Calculated properties

According to r²SCAN+U, CoV(PO$_{4}$)$_{2}$ (space group P2$_{1}$/m) has a net moment of 0.0 μB/atom.

At the r²SCAN+U level, CuZnV$_{2}$O$_{6}$ (space group P$\bar{1}$) (remark: the magnetic order is undecided) shows a net moment of 0.1 μB/atom.